DFT results

With r2SCAN meta-GGA, we obtain for cubic Al7Ni3 (Im-3m, cubic) an elastic stiffness C11 of 248 GPa, an elastic stiffness C12 of 65.5 GPa and an elastic stiffness C44 of 65.7 GPa.
With r²SCAN+U shifted to the HSE06 gap, we obtain for orthorhombic AlNi2YSr2O7 (Ima2, orthorhombic) a photon energy at which the direct absorption coefficient reaches 1 μm⁻¹ of 3.78 eV, a computed offset of the absorption onset above the band gap of 1.01 eV, a photon energy at which the direct absorption coefficient reaches 10 μm⁻¹ of 4.80 eV, a direct optical absorption coefficient α at λ = 589 nm of 0.00 per μm and an ideal PCE at 0.5 μm absorber thickness (direct transitions only) of 0.7 %.
With r²SCAN+rVV10, we obtain for triclinic C18H10FeN4 (P-1, triclinic) an E_hull of 375 meV/atom, a cohesive energy of 5.42 eV atom⁻¹ and a crystal density of 1.59 g/cc.
With r2SCAN meta-GGA, we obtain for tetragonal Zn4Ni15Mo (P4/mmm, tetragonal) an occupation n_4d per Mo atom of 5.4, an occupied Mo 4d band centre relative to E_F of -3.77 eV, an occupation n_3d per Ni atom of 8.9, an occupied Ni 3d band centre relative to E_F of -2.00 eV, an occupation n_3d per Zn atom of 10 and an occupied Zn 3d band centre relative to E_F of -7.28 eV.
With r²SCAN with spin–orbit coupling, we obtain for monoclinic MnLaTeO6 (C2/c, monoclinic) a magnetocrystalline anisotropy energy per unit volume of 0.98 MJ/m³, a magnetocrystalline anisotropy (MCA) of 0.75 meV per magnetic atom, a magnetocrystalline anisotropy field μ₀H_A of 6.5 T, a magnetic hardness parameter √(K/(μ₀M_s²)) of 2.92, a theoretical maximum energy product of 29 kJ/m³ and a spin-only saturation magnetization μ₀M_s of 0.38 T.
With HSE06 hybrid DFT, we obtain for a substitutional Sb impurity at the P site (Sb(P)) (site 3 of 4) in trigonal ordered InP0.5As0.5 (P3m1, trigonal) (substituted fraction x = 1/12) (remark: doubtful: it includes the strain energy of another functional's geometry) a substitution energy E_sub of 0.4 eV.
With r²SCAN with HSE06 band edges, we obtain for S vacancy in TbSF (P4/nmm) (in the growth that favours it most) (remark: further charges may be stable) a formation energy E_f of the defect with charge +2 for a Fermi level at the top of the valence band of -2.93 eV and a formation energy E_f of the defect with charge +1 for a Fermi level at the top of the valence band of -0.96 eV.
Calculations on monoclinic InAs3O9 (Cc, monoclinic) with r2SCAN meta-GGA yield a low-frequency dielectric constant of 7.